DFT results

PtNi5Si6 [Pmm2, No. 25] was studied in mBEEF, where its cell volume per atom equals 12 Å3/atom.
Within PET-MAD-S 1.6 (machine-learned potential), RuCu2Al3 [P-3m1] is found to have a lowest optical-branch frequency at the BZ center (negative for an imaginary mode) of 123.1 cm-1.
Within PBEsol, the (110) surface of Y3Au2Ga [P4/mmm] (5.0 Å film) is found to have a WF of 3.4 eV.
Within r²SCAN with spin–orbit coupling, conduction-band electrons in Ba2LuSbO6 [Fm-3m, No. 225] is found to have a largest ratio of power factor to scattering time at 600 K with a thermopower of at least 100 μV/K in magnitude of 6.8 ×10¹⁰ W/(m K² s) and a largest ratio of power factor to scattering time at 900 K with a thermopower of at least 100 μV/K in magnitude of 15 ×10¹⁰ W/(m K² s).